Simulation summary

- In1 Sc1 Se2 (R$\bar{3}$m), temperature: 600, bands: hse06, carriers: electrons, doping: 19: AMSET without the carriers' screening of phonons (r²SCAN's bands fitted to HSE06's, with spin-orbit coupling) n-type Seebeck coefficient S (10¹⁹ cm⁻³, 600 K, AMSET) -433 μV/K